Simulation summary

At the r2SCAN+rVV10+SOC level, monoclinic C3H9ClPb (P21/m) shows a unit-cell volume (28 atoms) of 322.1 Å³ and a volume per atom of 11.50 Å³.
At the r2SCAN level, GaPV2O8 (C2/m) shows a unit cell volume of 261.3 Å³ and a number of formula units Z of 2.
At the r2SCAN level, LiRu2Cl6 (P-31m) shows a unit cell volume of 181.5 Å³ and a number of atoms in the cell of 9.
At the r2SCAN level, trigonal KGd(CO3)2 (P3m1) shows a unit cell volume of 130.7 Å³ and a number of formula units Z of 1.
According to PBEsol, monoclinic Tb2Mo3Si4 (terbium molybdenum silicide) (P21/c) has a unit-cell volume of 293.0 Å³ and a number of atoms in the cell of 18.
At the r2SCAN+rVV10 level, rhombohedral Sb2B3N3TeI (R32) shows a conventional cell volume (hexagonal axes) of 1278 Å³ and a number of formula units Z of 6.
At the PET-MAD-S 1.6 (machine-learned potential) level, orthorhombic TiMoCSi (Pmm2) shows a unit cell volume (8 atoms) of 105.8 Å³.
At the GFN1-xTB (tight binding) level, InN (indium nitride) shows a unit cell volume (4 atoms) of 69.66 Å³.
At the SevenNet-l3i5 (machine-learned potential) level, Hf3ZrO8 (Pmm2) shows a volume of the unit cell of 136.6 Å³ and a number of formula units Z of 1.
At the r2SCAN+U level, La2NiTiO6 (P21/m) shows a unit-cell volume of 245.0 Å³ and a number of formula units Z of 2.
At the r2SCAN level, tetragonal TiP2 (titanium phosphide) (P4/nmm) shows a conventional cell volume of 85.68 Å³ and a number of atoms in the cell of 6.
According to r2SCAN, tetragonal intermetallic Pd5InAl2 (I4/mmm) has a cell volume V of 241.1 Å³, a number of formula units Z of 2 and a volume per atom of 15.07 Å³.
According to r2SCAN, rhombohedral ScWN3 (scandium tungsten nitride) (R3c) has a cell volume V (hexagonal axes, 30 atoms) of 346.8 Å³ and a volume per atom of 11.56 Å³.
According to LAK, V2WAl (P42/mmc) has a conventional cell volume of 118.3 Å³ and a number of atoms in the cell of 8.
At the r2SCAN level, alpha-Pt2Si shows a unit cell volume (Z = 2) of 92.89 Å³.
According to PET-OMat-S (machine-learned potential), Ir3PtGa4 (P4/mmm) has a cell volume of 116.7 Å³ and a number of formula units Z of 1.